DFT results

r2SCAN, harmonic, at constant volume run on SrMgPd in P4/nmm, #129 finished: isochoric heat capacity at 298 K from r2SCAN harmonic lattice dynamics = 71.7 J/(mol K)
r2SCAN, harmonic, at constant volume run on Li7AlTa2O10 in P-1, #2 finished: isochoric heat capacity at 298 K from r2SCAN harmonic lattice dynamics = 364 J/(mol K)
r2SCAN, harmonic, at constant volume run on GaAl3(AsO4)4 in I-4, #82 finished: isochoric heat capacity at 298 K from r2SCAN harmonic lattice dynamics = 403 J/(mol K)
r2SCAN, harmonic, at constant volume run on AgInS2 (silver indium disulfide) in R-3m, #166, element: Ag finished: isochoric heat capacity at 298 K from r2SCAN harmonic lattice dynamics = 94.8 J/(mol K)
r2SCAN+rVV10, harmonic, at constant volume run on SrMg2Bi2 in P-3m1 finished: isochoric heat capacity at 298 K from r2SCAN harmonic lattice dynamics = 119.5 J/(mol K)
r2SCAN, harmonic, at constant volume run on NaGeAsO5 in C2/c, #15 finished: isochoric heat capacity at 298 K from r2SCAN harmonic lattice dynamics = 143.2 J/(mol K)
r2SCAN, harmonic, at constant volume run on hexagonal LiZnSb in P63mc finished: isochoric heat capacity at 298 K from r2SCAN harmonic lattice dynamics = 71.1 J/(mol K)
r2SCAN, harmonic, at constant volume run on BeSiAsP in Cc, #9 finished: isochoric heat capacity at 298 K from r2SCAN harmonic lattice dynamics = 78.0 J/(mol K)